First-principles data

r2SCAN meta-GGA gives AlCuV2 in I4/mmm a mean net atomic charge of V from Bader analysis of 0.47 e, a mean net atomic charge of Cu from Bader analysis of -1.44 e and a mean net atomic charge of Al from Bader analysis of 0.49 e.
r2SCAN meta-GGA predicts that SnRh4Ca2Ge3 in P-4m2 has a mean net atomic charge of Ca from Bader analysis of 1.44 e, a mean net atomic charge of Rh from Bader analysis of -0.85 e, a mean net atomic charge of Sn from Bader analysis of 0.45 e and a mean net atomic charge of Ge from Bader analysis of 0.03 e.
r2SCAN meta-GGA gives Nb3Y2Ge4 in Pnma a mean net atomic charge of Y from Bader analysis of 1.58 e, a mean net atomic charge of Nb from Bader analysis of 0.76 e and a mean net atomic charge of Ge from Bader analysis of -1.36 e.
r2SCAN meta-GGA predicts that Ba4Ge2O in P21/m has a mean net atomic charge of Ba from Bader analysis of 1.18 e, a mean net atomic charge of Ge from Bader analysis of -1.64 e and a mean net atomic charge of O from Bader analysis of -1.45 e.
r2SCAN meta-GGA predicts that spinel V2CuS4 has a mean net atomic charge of Cu from Bader analysis of 0.62 e, a mean net atomic charge of V from Bader analysis of 1.58 e and a mean net atomic charge of S from Bader analysis of -0.94 e.
r2SCAN meta-GGA gives Ga3Sr3Ge2 in Cmcm a mean net atomic charge of Sr from Bader analysis of 1.35 e, a mean net atomic charge of Ga from Bader analysis of -0.56 e and a mean net atomic charge of Ge from Bader analysis of -1.17 e.
r2SCAN meta-GGA gives Ir2Rh2Co in Immm a mean net atomic charge of Co from Bader analysis of 0.49 e, a mean net atomic charge of Rh from Bader analysis of 0.02 e and a mean net atomic charge of Ir from Bader analysis of -0.26 e.
r²SCAN+rVV10 gives WAgCsS4 in P21/m a mean net atomic charge of Cs from Bader analysis of 0.84 e, a mean net atomic charge of Ag from Bader analysis of 0.40 e, a mean net atomic charge of W from Bader analysis of 1.78 e and a mean net atomic charge of S from Bader analysis of -0.76 e.
r2SCAN meta-GGA gives PtRhTiMg in F-43m a mean net atomic charge of Mg from Bader analysis of 1.61 e, a mean net atomic charge of Ti from Bader analysis of 1.57 e, a mean net atomic charge of Rh from Bader analysis of -1.26 e and a mean net atomic charge of Pt from Bader analysis of -1.92 e.
r2SCAN meta-GGA predicts that ZnIr3 in Imm2 has a mean net atomic charge of Ir from Bader analysis of -0.23 e and a mean net atomic charge of Zn from Bader analysis of 0.70 e.
r2SCAN meta-GGA predicts that ZnCuTi2 in Fm-3m has a mean net atomic charge of Ti from Bader analysis of 1.18 e, a mean net atomic charge of Cu from Bader analysis of -1.25 e and a mean net atomic charge of Zn from Bader analysis of -1.12 e.
r2SCAN meta-GGA gives La3Pt4Ge6 in P21/m a mean net atomic charge of La from Bader analysis of 1.60 e, a mean net atomic charge of Pt from Bader analysis of -1.24 e and a mean net atomic charge of Ge from Bader analysis of 0.03 e.